DFT results

tin tungstate in No. 88 by a calculation of effective masses (r2SCAN on HSE06's structure, without spin-orbit coupling) => r2SCAN-calculated average mh* 1.26 m0, electron effective mass for density of states calculations 4.37 m0, smallest principal value of the conduction-band effective mass tensor 0.69 m0, electron effective mass in the heaviest direction 17.32 m0, energy separation to the next conduction band at the CBM 0.59 eV, hole density-of-states effective mass 3.64 m0